DFT results

## tetragonal Pt2CdZn [P4/mmm, No. 123]
DFT-r2SCAN results
cell volume: 62.20 Å³
number of formula units Z: 1
volume per atom: 15.55 Å³

## tetragonal Ca2CuZn3Al4 [P-4m2, No. 115]
DFT-r2SCAN results
unit-cell volume: 188.8 Å³
number of atoms in the cell: 10

## trigonal Ti2VPbSnC2 [P3m1, No. 156]
DFT-r2SCAN results
volume of the unit cell (7 atoms): 108.6 Å³

## B2 NiZr
EAM (force field) results
conventional cell volume (2 atoms): 31.29 Å³